Q: What does TM give for a copper atom occupying a magnesium lattice site (CuMg) in MgZn2Se3 in I-4m2 (20% Cu substitution)?
A: The net magnetic moment of the simulation cell (spin only) is 0.911 μ_B and the maximum local spin moment is 0.279 μ_B.

Q: What does DFT (r2SCAN) give for Ce5SmN6 in C2/m?
A: The total magnetization excluding the 4f moments of samarium is 3.28 μB per formula unit, the magnetization μ_0M (Sm-4f moments not included) is 0.20 T and the spin polarization P at E_F (%, excl. Sm-4f moments) is 70.